{"compound": "Al2Nb4CN", "space_group": "P-3m1", "method": "r2SCAN meta-GGA", "Drude plasma frequency [eV]": 3.65, "root mean square (RMS) electron velocity on the Fermi surface [×10⁵ m/s]": 4.95, "λ × ρ0 [×10⁻¹⁶ Ω m²]": 20.5, "lowest plasma frequency ωp [eV]": 1.56, "maximum Drude plasma frequency [eV]": 4.33, "ρ × λ (best axis) [×10⁻¹⁶ Ω m²]": 14.9}
{"compound": "AcPdGa", "space_group": "P-6m2", "method": "r2SCAN meta-GGA", "Drude plasma frequency [eV]": 4.87, "root mean square (RMS) electron velocity on the Fermi surface [×10⁵ m/s]": 5.78, "λ × ρ0 [×10⁻¹⁶ Ω m²]": 12.9, "lowest plasma frequency ωp [eV]": 4.51, "maximum Drude plasma frequency [eV]": 5.04, "ρ × λ (best axis) [×10⁻¹⁶ Ω m²]": 11.8}
{"compound": "Ga3PdY3Ge2", "space_group": "P-62m", "method": "r2SCAN meta-GGA", "Drude plasma frequency [eV]": 3.36, "root mean square (RMS) electron velocity on the Fermi surface [×10⁵ m/s]": 4.74, "λ × ρ0 [×10⁻¹⁶ Ω m²]": 22.0, "lowest plasma frequency ωp [eV]": 3.35, "maximum Drude plasma frequency [eV]": 3.36, "ρ × λ (best axis) [×10⁻¹⁶ Ω m²]": 20.1}
{"compound": "CuNi2Ti", "space_group": "I4/mmm", "method": "r2SCAN meta-GGA", "Drude plasma frequency [eV]": 4.35, "root mean square (RMS) electron velocity on the Fermi surface [×10⁵ m/s]": 4.48, "λ × ρ0 [×10⁻¹⁶ Ω m²]": 12.3, "lowest plasma frequency ωp [eV]": 3.96, "maximum Drude plasma frequency [eV]": 5.04, "ρ × λ (best axis) [×10⁻¹⁶ Ω m²]": 9.06}
{"compound": "NiCo3Ti2", "space_group": "R-3m", "method": "r2SCAN meta-GGA", "Drude plasma frequency [eV]": 3.57, "root mean square (RMS) electron velocity on the Fermi surface [×10⁵ m/s]": 2.66, "λ × ρ0 [×10⁻¹⁶ Ω m²]": 11.5, "lowest plasma frequency ωp [eV]": 3.54, "maximum Drude plasma frequency [eV]": 3.63, "ρ × λ (best axis) [×10⁻¹⁶ Ω m²]": 11.0}
{"compound": "Cu4KS3", "space_group": "P4/mmm", "method": "r2SCAN meta-GGA", "Drude plasma frequency [eV]": 2.19, "root mean square (RMS) electron velocity on the Fermi surface [×10⁵ m/s]": 2.77, "λ × ρ0 [×10⁻¹⁶ Ω m²]": 29.5, "lowest plasma frequency ωp [eV]": 1.15, "maximum Drude plasma frequency [eV]": 2.56, "ρ × λ (best axis) [×10⁻¹⁶ Ω m²]": 21.7}
{"compound": "GaIn6", "space_group": "C2/m", "method": "r2SCAN meta-GGA", "Drude plasma frequency [eV]": 8.79, "root mean square (RMS) electron velocity on the Fermi surface [×10⁵ m/s]": 12.7, "λ × ρ0 [×10⁻¹⁶ Ω m²]": 8.54, "lowest plasma frequency ωp [eV]": 8.34, "maximum Drude plasma frequency [eV]": 9.12, "ρ × λ (best axis) [×10⁻¹⁶ Ω m²]": 8.07}
{"compound": "Sn4AuAs3", "space_group": "R3m", "method": "r2SCAN+rVV10", "Drude plasma frequency [eV]": 2.65, "root mean square (RMS) electron velocity on the Fermi surface [×10⁵ m/s]": 5.89, "λ × ρ0 [×10⁻¹⁶ Ω m²]": 45.3, "lowest plasma frequency ωp [eV]": 1.20, "maximum Drude plasma frequency [eV]": 3.14, "ρ × λ (best axis) [×10⁻¹⁶ Ω m²]": 33.3}
{"compound": "SrMg3Ag", "space_group": "P21/m", "method": "r2SCAN meta-GGA", "Drude plasma frequency [eV]": 4.44, "root mean square (RMS) electron velocity on the Fermi surface [×10⁵ m/s]": 6.14, "λ × ρ0 [×10⁻¹⁶ Ω m²]": 16.9, "lowest plasma frequency ωp [eV]": 4.14, "maximum Drude plasma frequency [eV]": 4.96, "ρ × λ (best axis) [×10⁻¹⁶ Ω m²]": 14.2}
{"compound": "YScNi2", "space_group": "Amm2", "method": "r2SCAN meta-GGA", "Drude plasma frequency [eV]": 4.05, "root mean square (RMS) electron velocity on the Fermi surface [×10⁵ m/s]": 3.95, "λ × ρ0 [×10⁻¹⁶ Ω m²]": 12.4, "lowest plasma frequency ωp [eV]": 2.92, "maximum Drude plasma frequency [eV]": 4.80, "ρ × λ (best axis) [×10⁻¹⁶ Ω m²]": 9.36}
{"compound": "Fe6Ni5Ir", "space_group": "Cmmm", "method": "r2SCAN meta-GGA", "Drude plasma frequency [eV]": 5.46, "root mean square (RMS) electron velocity on the Fermi surface [×10⁵ m/s]": 4.27, "λ × ρ0 [×10⁻¹⁶ Ω m²]": 8.32, "lowest plasma frequency ωp [eV]": 4.96, "maximum Drude plasma frequency [eV]": 5.71, "ρ × λ (best axis) [×10⁻¹⁶ Ω m²]": 7.37}
{"compound": "Al6GaCu", "space_group": "P4/mmm", "method": "r2SCAN meta-GGA", "Drude plasma frequency [eV]": 10.07, "root mean square (RMS) electron velocity on the Fermi surface [×10⁵ m/s]": 12.7, "λ × ρ0 [×10⁻¹⁶ Ω m²]": 6.53, "lowest plasma frequency ωp [eV]": 9.73, "maximum Drude plasma frequency [eV]": 10.24, "ρ × λ (best axis) [×10⁻¹⁶ Ω m²]": 6.35}